DFT results

Task: estimate the PET-OMAD-S (machine-learned potential) result for InGa3PNSb2 (Pmm2) (remark: without LO-TO splitting).
Answer: highest zone-center phonon 396 cm-1

Experiment gives La2Hf2O7 (Fd-3m) a highest zone-centre phonon of 755 cm⁻¹ (pyrochlore, powder, highest Raman-active mode, F2g, Raman spectroscopy).
Q: What does HSE06+D3 give for pyrochlore La$_2$Hf$_2$O$_7$ (remark: without LO-TO splitting)?
A: The highest zone-center phonon is 781 cm-1.

Task: estimate the PET-OMat-S+D3(BJ) (machine-learned potential) result for BI$_3$ (No. 176) (pressurized to 6 GPa) (remark: without LO-TO splitting).
Answer: highest zone-center phonon 705 cm-1

Q: What does PET-MAD-S 1.6 (machine-learned potential) give for TiNbZn2 (P4/mmm) (-2% uniaxial strain along [100]) (remark: without LO-TO splitting)?
A: The highest zone-center phonon is 298 cm-1.

Q: What does r2SCAN give for La3CuSnSe7 (P6_3, No. 173) (remark: without LO-TO splitting)?
A: The highest zone-center phonon is 260 cm-1.

Q: What does r2SCAN give for Cd$_2$MnS$_3$ (No. 186) (remark: not the ground state; without LO-TO splitting)?
A: The highest zone-center phonon is 324 cm-1.

Task: estimate the r2SCAN+rVV10 result for RbCu2TaSe4 (Ama2) (remark: without LO-TO splitting).
Answer: highest zone-center phonon 292 cm-1

Task: estimate the r2SCAN result for SrNi2As2 (I4/mmm) (remark: without LO-TO splitting).
Answer: highest zone-center phonon 240 cm-1

Task: estimate the PBEsol result for GaAl$_2$As$_2$Sb (No. 119) (+2.25% axial strain in the [100] direction) (remark: without LO-TO splitting).
Answer: highest zone-center phonon 358 cm-1

Task: estimate the r2SCAN result for In$_3$Sn (No. 59) (remark: doubtful; without LO-TO splitting).
Answer: highest zone-center phonon 105 cm-1

Q: What does r2SCAN give for Sc$_2$S$_3$ (No. 12) (remark: without LO-TO splitting)?
A: The highest zone-center phonon is 356 cm-1.

Task: estimate the r2SCAN result for La$_2$FeIr$_4$Ge$_3$ (No. 115) (remark: not the ground state; without LO-TO splitting).
Answer: highest zone-center phonon 264 cm-1

Task: estimate the r2SCAN result for orthorhombic Zr$_2$WO$_4$(PO$_4$)$_2$ (remark: without LO-TO splitting).
Answer: highest zone-center phonon 1191 cm-1

Task: estimate the PBEsol result for Nb$_2$TiWC$_4$ (No. 156) (remark: without LO-TO splitting).
Answer: highest zone-center phonon 701 cm-1

Q: What does HSE06 give for Y$_2$SbO$_2$ (No. 139) (remark: without LO-TO splitting)?
A: The highest zone-center phonon is 550 cm-1.

Task: estimate the MACE-MPA-0+D3(BJ) (machine-learned potential) result for Cu$_2$MgIn$_2$Se$_5$ (No. 8) (remark: without LO-TO splitting).
Answer: highest zone-center phonon 299 cm-1